DFT results

r2SCAN meta-GGA gives AlIr2NbSr (I-4m2) a mean Bader atomic volume of strontium of 17.3 Å3, a mean Bader atomic volume of niobium of 15.6 Å3, a mean Bader atomic volume of iridium of 30.0 Å3 and a mean Bader atomic volume of aluminum of 7.3 Å3.
r2SCAN meta-GGA predicts that TiMnPt2 (Pmmm) has a mean Bader atomic volume of titanium of 9.5 Å3, a mean Bader atomic volume of manganese of 10.7 Å3 and a mean Bader atomic volume of platinum of 19.8 Å3.
r2SCAN+rVV10 gives AuCsSe3 (C2/c) a mean Bader atomic volume of cesium of 37.0 Å3, a mean Bader atomic volume of gold of 29.0 Å3 and a mean Bader atomic volume of selenium of 29.7 Å3.
r2SCAN meta-GGA gives sarcopside-type Mg3O8P2 a mean Bader atomic volume of magnesium of 4.9 Å3, a mean Bader atomic volume of phosphorus of 2.7 Å3 and a mean Bader atomic volume of oxygen of 14.7 Å3.
r2SCAN meta-GGA predicts that Ag3In9Sr (C2/m) has a mean Bader atomic volume of strontium of 21.6 Å3, a mean Bader atomic volume of silver of 21.6 Å3 and a mean Bader atomic volume of indium of 25.5 Å3.
r2SCAN+rVV10 predicts that BrORb3 (Pnma) has a mean Bader atomic volume of rubidium of 29.4 Å3, a mean Bader atomic volume of oxygen of 21.9 Å3 and a mean Bader atomic volume of bromine of 44.1 Å3.
r2SCAN meta-GGA gives Mg4Se3S (Pm-3m) a mean Bader atomic volume of magnesium of 6.0 Å3, a mean Bader atomic volume of selenium of 34.1 Å3 and a mean Bader atomic volume of sulfur of 32.1 Å3.
r2SCAN meta-GGA gives RbK2Pb2F7 (C2/m) a mean Bader atomic volume of rubidium of 28.0 Å3, a mean Bader atomic volume of potassium of 21.6 Å3, a mean Bader atomic volume of lead of 22.0 Å3 and a mean Bader atomic volume of fluorine of 18.2 Å3.
r2SCAN+rVV10 gives AsGeP (C2) a mean Bader atomic volume of germanium of 18.4 Å3, a mean Bader atomic volume of arsenic of 29.4 Å3 and a mean Bader atomic volume of phosphorus of 28.1 Å3.
r2SCAN+rVV10 predicts that Br6Ga2ScTl (R3) has a mean Bader atomic volume of thallium of 32.5 Å3, a mean Bader atomic volume of scandium of 10.5 Å3, a mean Bader atomic volume of gallium of 24.2 Å3 and a mean Bader atomic volume of bromine of 38.8 Å3.
r2SCAN meta-GGA gives BaGaRuZn2 (P4/mmm) a mean Bader atomic volume of barium of 27.3 Å3, a mean Bader atomic volume of ruthenium of 23.1 Å3, a mean Bader atomic volume of zinc of 21.0 Å3 and a mean Bader atomic volume of gallium of 22.5 Å3.
r2SCAN+rVV10 predicts that Ba2Na3PaS6 (C2/m) has a mean Bader atomic volume of sodium of 10.2 Å3, a mean Bader atomic volume of barium of 26.8 Å3, a mean Bader atomic volume of protactinium of 18.8 Å3 and a mean Bader atomic volume of sulfur of 36.0 Å3.
r2SCAN+rVV10 predicts that Ga2Rb4S5 (P-1) has a mean Bader atomic volume of rubidium of 28.3 Å3, a mean Bader atomic volume of gallium of 12.7 Å3 and a mean Bader atomic volume of sulfur of 35.3 Å3.
r2SCAN meta-GGA gives Na3Pu2S6Sc (C2/m) a mean Bader atomic volume of sodium of 9.4 Å3, a mean Bader atomic volume of scandium of 10.5 Å3, a mean Bader atomic volume of plutonium of 20.2 Å3 and a mean Bader atomic volume of sulfur of 32.1 Å3.
r2SCAN meta-GGA gives Al2EuS4 (Cccm) a mean Bader atomic volume of europium of 21.2 Å3, a mean Bader atomic volume of aluminum of 5.1 Å3 and a mean Bader atomic volume of sulfur of 32.1 Å3.
r2SCAN+U+rVV10 gives KTiBr3 (P1) a mean Bader atomic volume of potassium of 23.0 Å3, a mean Bader atomic volume of titanium of 12.4 Å3 and a mean Bader atomic volume of bromine of 38.5 Å3.